DFT results

Calculations on Sc4GeBiTe2 in P2/m with BEEF-vdW yield a volume of the unit cell (8 atoms) of 203.5 Å³ and a volume per atom of 25.43 Å³. Calculations on B1 rubidium hydride with DFT-PBE yield a volume of the conventional unit cell of 209.3 Å³ and a number of atoms in the cell of 8. With DFT-PBEsol, we obtain for MgRuCo2C in P4/mmm a cell volume (5 atoms) of 56.59 Å³. With PET-OMAD-S (machine-learned potential), we obtain for cuprous aluminate (CuAlO2) in R-3m a volume of the conventional unit cell (hexagonal axes) of 110.5 Å³ and a number of formula units Z of 3. Calculations on stannite Cu2HgGeS4 in I-42m with DFT-HSE06 yield a volume of the unit cell (Z = 2) of 322.9 Å³. With DFT-r2SCAN, we obtain for MgTi2Ag2 in I4/mmm a cell volume (10 atoms) of 174.4 Å³. Calculations on GaAl2P3 in I-4m2 with PET-OMAD-S (machine-learned potential) yield a cell volume (Z = 2) of 244.2 Å³. With DFT-r2SCAN, we obtain for CaAuH in P4/nmm a volume of the conventional unit cell (Z = 2) of 103.8 Å³ and a volume per atom of 17.30 Å³. Calculations on Bi2MoO6 in P21/c with r2SCAN0 yield a conventional cell volume (Z = 16) of 2169 Å³ and a volume per atom of 15.06 Å³. With DFT-r2SCAN, we obtain for Zr2Mn3Si4 in P21/c a unit cell volume (18 atoms) of 266.6 Å³ and a volume per atom of 14.81 Å³. With MACE-MPA-0 (machine-learned potential), we obtain for FeCoPt in Imm2 a unit cell volume (6 atoms) of 78.99 Å³ and a volume per atom of 13.16 Å³. Calculations on FeIn8(PF6)7F6 in P1 with DFT-r2SCAN yield a volume of the unit cell (64 atoms) of 979.8 Å³. Calculations on Cd4Br3Cl5 in Pm with PET-OMAD-S+D3(BJ) (machine-learned potential) yield a unit cell volume (12 atoms) of 296.3 Å³. With r2SCAN+rVV10, we obtain for Fr6Te2S in Pnma a cell volume V (36 atoms) of 1769 Å³. Calculations on Nb3C in C2/m with DFT-r2SCAN yield a conventional cell volume (16 atoms) of 245.3 Å³. Calculations on niobium dicarbide (NbC2) in P6/mmm with DFT-r2SCAN yield a unit cell volume of 27.22 Å³ and a number of atoms in the cell of 3. With DFT-r2SCAN, we obtain for Sr4MgTe5 in I4 a volume of the unit cell of 715.4 Å³ and a number of atoms in the cell of 20. Calculations on NaBa11Nd6Zn36 in Imm2 with DFT-r2SCAN yield a cell volume of 2685 Å³ and a number of atoms in the cell of 108. Calculations on Nb5Ga2C4 in P63/mmc with DFT-r2SCAN yield a volume of the unit cell of 293.5 Å³, a number of atoms in the cell of 22 and a volume per atom of 13.34 Å³. Calculations on Zr6AlAs2 in P-62m with DFT-PBEsol yield a unit cell volume (9 atoms) of 177.9 Å³ and a volume per atom of 19.76 Å³. Calculations on NaLi3H4Se4 in P2 with PET-OMAD-S (machine-learned potential) yield a unit cell volume of 228.1 Å³ and a number of atoms in the cell of 12. Calculations on rhombohedral BTO in R3m with CHGNet 0.3.0 (machine-learned potential) yield a unit cell volume (hexagonal axes) of 203.4 Å³ and a number of formula units Z of 3. With r2SCAN+SOC, we obtain for MgZrPtAg in F-43m a conventional cell volume (16 atoms) of 287.1 Å³. With DFT-HSE06, we obtain for Ga2B2N2SbAs in Cm a conventional cell volume of 220.5 Å³ and a number of atoms in the cell of 16.